DFT results

Task: estimate the GGA-PBE result for CdFeO2 (P4/mmm) (remark: another spin order may be lower).
Answer: magnetic moment 4.04 μB per formula unit

Q: What does r²SCAN give for NiGaO3 (P-1) (remark: the magnetic order is undecided)?
A: The total spin moment per formula unit is 0.00 μB.

Task: estimate the r²SCAN result for calcium ferrite-type CaAl2O4 (Pnma).
Answer: total spin moment per formula unit 0.00 μB

Task: estimate the SCAN result for CrTiCN (Cm).
Answer: total magnetic moment 0.00 μB per formula unit

Q: What does r²SCAN give for LaBC5 (Pm)?
A: The total spin moment per formula unit is 0.00 μB.

Task: estimate the r2SCAN+U result for CaCr2O4 (Cmcm).
Answer: magnetic moment 0.00 μB per formula unit

Q: What does r2SCAN+rVV10 give for trigonal YOF?
A: The total magnetic moment per formula unit is 0.00 μB.

Q: What does r2SCAN+rVV10 give for Na2ZnTe2 (C2/m)?
A: The magnetic moment per formula unit is 0.00 μB.

Q: What does r²SCAN give for MnTe (F-43m) (remark: other calculations of this phase find no net moment)?
A: The net moment is 5.0 μB per formula unit.

Q: What does GGA-PBE give for Ba3IrMn2O9 (R3m) (remark: another spin order may be lower)?
A: The magnetic moment is 1.08 μB per formula unit.

Task: estimate the r²SCAN result for SrPd2Sn2 (P21/m).
Answer: magnetic moment 0.00 μB per formula unit

Q: What does r²SCAN give for YNi5 (P6/mmm)?
A: The net magnetic moment per formula unit is 1.78 μB.

Task: estimate the HSE result for CuBe2InSe4 (I-4).
Answer: net magnetic moment per formula unit 0.00 μB

Task: estimate the HSE result for La2NiCoO6 (R-3).
Answer: net moment 3.0 μB/formula unit

Q: What does r²SCAN give for Sr2Au2ZnAs (Pmma)?
A: The magnetic moment per formula unit is 0.00 μB.

Task: estimate the r²SCAN result for NiPtCu (Imm2).
Answer: net moment per formula unit 1.14 μB

Task: estimate the GGA-PBEsol result for MnCoPdNi (Pmm2) (remark: another spin order may be lower).
Answer: total spin moment 6.13 μB per formula unit

Q: What does GGA-PBE give for BaTi3O6 (R32) (remark: another spin order may be lower)?
A: The net moment per formula unit is 2.00 μB.

Q: What does r²SCAN give for Nb31VGe15B (Cm)?
A: The total magnetic moment is 0.00 μB per formula unit.

Q: What does GGA-PBE give for otavite (CdCO3)?
A: The net moment per formula unit is 0.00 μB.

Q: What does r2SCAN+rVV10 give for Sr2BiI (Fd-3m)?
A: The net moment per formula unit is 0.00 μB.

Task: estimate the r²SCAN result for NiPdBi2 (P-3m1).
Answer: total magnetic moment 0.00 μB/formula unit

Task: estimate the r²SCAN result for cubic perovskite CsMgF3.
Answer: total spin moment 0.00 μB per formula unit

Task: estimate the HSE result for rock-salt SnS (Fm-3m).
Answer: total magnetic moment per formula unit 0.00 μB